Calculated properties

- CdZn4O5 (space group Cmc21): DFT-r2SCAN net magnetic moment 0.00 μB per formula unit
- rhombohedral BeMgN4W2 (space group R3m): DFT-r2SCAN net magnetic moment 0.00 μB per formula unit
- orthoferrite SmFeO3: r²SCAN+rVV10 (remark: 4f moments left out) net magnetic moment 0.00 μB per formula unit
- tetragonal O6Pd2V (space group P42/mnm): DFT-r2SCAN net magnetic moment 0.00 μB per formula unit
- monoclinic Al4Co2Si (space group C2/m): DFT-r2SCAN net magnetic moment 0.00 μB per formula unit
- Cr4Si3 (space group Pbcm): DFT-r2SCAN net magnetic moment 0.06 μB per formula unit
- CsMnNbO4 (space group I-4): r²SCAN+U net magnetic moment 0.00 μB per formula unit
- orthorhombic Ba2GaGe (space group Amm2): r²SCAN+rVV10 (remark: the magnetic order is undecided) net magnetic moment 0.63 μB per formula unit
- monoclinic GdTaO4 (gadolinium tantalate) (space group P2/c): mBEEF (remark: other calculations of this phase find no net moment) net magnetic moment 7.00 μB per formula unit
- Ca3Zn2Ge3 (space group Cmcm): DFT-r2SCAN net magnetic moment 0.00 μB per formula unit
- orthorhombic NaB3H8 (sodium octahydrotriborate) (space group Pmn21): r²SCAN+rVV10 net magnetic moment 0.00 μB per formula unit
- tetragonal CoPt2Sc3 (space group P4/mmm): DFT-PBEsol net magnetic moment 0.40 μB per formula unit
- orthorhombic B4Cr4Ga (space group Immm): DFT-PBE net magnetic moment 0.00 μB per formula unit
- Rb2LiPS4 (space group C2/c): DFT-r2SCAN net magnetic moment 0.00 μB per formula unit
- triclinic AgC2MgO6 (space group P-1): DFT-r2SCAN net magnetic moment 0.00 μB per formula unit
- tetragonal FeMg3Pt12 (space group P4/mmm): DFT-r2SCAN net magnetic moment 0.00 μB per formula unit